Computed values

Within r²SCAN, La4Y2OsPb2 (Immm) is found to have a net magnetic moment of 0.00 μB/formula unit.

BaV3NS4 (Pm) was studied in r²SCAN (remark: the magnetic order is undecided), where its total magnetic moment equals 0.01 μB per formula unit.

Within r²SCAN, AsTeSe2 (P1, No. 1) is found to have a magnetic moment of 0.00 μB/formula unit.

TlSrVO4 (P212121, No. 19) was studied in r²SCAN, where its total magnetic moment per formula unit equals 0.00 μB.

Ho2Ni2Al (Immm) was studied in r²SCAN (remark: 4f moments left out), where its magnetic moment equals 0.00 μB per formula unit.

CuOsF6 (P-31c, No. 163) was studied in r²SCAN, where its net magnetic moment equals 3.00 μB/formula unit.

BaAs4O6Te (P6/mmm, No. 191) was studied in r2SCAN+rVV10, where its net magnetic moment per formula unit equals 0.00 μB.

La9ThAl2N5 (P4/mmm, No. 123) was studied in PBEsol, where its total spin moment equals 0.00 μB per formula unit.

FePd4 (I4/m, No. 87) was studied in r2SCAN+rVV10, where its net moment per formula unit equals 4.57 μB.

BaHgFeAs2 (F222, No. 22) was studied in PBEsol, where its magnetic moment equals 0.00 μB/formula unit.

Within r2SCAN+rVV10, CuHgBeAlTe4 (P2221, No. 17) is found to have a total magnetic moment per formula unit of 0.00 μB.

Y7Fe14Co8 (Fm-3m, No. 225) was studied in r²SCAN, where its net magnetic moment equals 46.84 μB per formula unit.

ErInO3 (P63cm, No. 185) was studied in r2SCAN+rVV10 (remark: 4f moments left out), where its total spin moment equals 0.00 μB/formula unit.

Within r2SCAN+SOC, B19 TiAu (remark: other calculations of this phase find no net moment) is found to have a magnetic moment per formula unit of 1.13 μB.

Within r2SCAN+U, Li2Mn(O2)3 (R-3, No. 148) is found to have a magnetic moment of 0.00 μB per formula unit.

Within PBEsol+SOC, Nb2VAu9 (P-3m1, No. 164) (remark: doubtful: a missing or small moment may come from starting with too little spin, or none; another spin order may be lower) is found to have a magnetic moment of 2.87 μB/formula unit.

Within r2SCAN+rVV10, SrSb2O2S2 (P-1, No. 2) is found to have a net moment of 0.00 μB per formula unit.

Within PBEsol, W4CoNi (R-3m) (remark: another spin order may be lower) is found to have a magnetic moment per formula unit of 0.95 μB.

BaAgZnO3 (Pmm2, No. 25) was studied in r²SCAN, where its total spin moment per formula unit equals 0.00 μB.

AuInTe2 (P-4m2, No. 115) was studied in r2SCAN+rVV10, where its total magnetic moment equals 0.00 μB/formula unit.

Cu2Fe2TeS3 (C2, No. 5) was studied in r²SCAN, where its total spin moment per formula unit equals 0.00 μB.

Fe5Al2Ge (P4/nmm, No. 129) was studied in r²SCAN, where its magnetic moment per formula unit equals 11.82 μB.

ZnGaAsS (Pmm2, No. 25) was studied in r2SCAN+rVV10, where its magnetic moment equals 0.00 μB/formula unit.

Cd5TeSe4 (P3m1, No. 156) was studied in r2SCANh, where its magnetic moment per formula unit equals 0.00 μB.